compound; space group; theory; states at the Fermi level per eV per atom of its element (Ta 5d); states at the Fermi level per eV per atom of its element (Ni 3d); states at the Fermi level per eV per atom of its element (Sb 5s); states at the Fermi level per eV per atom of its element (Sb 5p)
TaNi₂Sb₂; Pnma; r2SCAN+rVV10; 0.64; 0.42; 0.028; 0.41